First-principles data

r²SCAN with HSE06 band edges predicts that the point defect Si(N) in Ca4PdN2 (Cmcm) has a number of unpaired electrons (q = +2) of 1 and a number of unpaired electrons (q = -1) of 0.00. r²SCAN+rVV10 with HSE06 band edges gives the point defect Ge(P) in Ba3Sn2P4 (P21/c) (atomic position 4e: 0.47, 0.07, 0.28) a number of unpaired electrons (q = +1) of 0.00, a number of unpaired electrons (q = 0) of 1 and a number of unpaired electrons (q = -1) of 0.00. r²SCAN with HSE06 band edges predicts that the point defect Cr(Sn) in TiSnO4 (I41md) has a number of unpaired electrons (q = +2) of 0.00, a number of unpaired electrons (q = +1) of 1, a number of unpaired electrons (q = 0) of 2 and a number of unpaired electrons (q = -1) of 3. r²SCAN with HSE06 band edges predicts that the point defect Va(K) in KSi2P3 (C2/c) (8f site, fractional coordinates 0.08, 0.19, 0.07) (remark: further charges may be stable) has a number of unpaired electrons (q = 0) of 1 and a number of unpaired electrons (q = -1) of 0.00.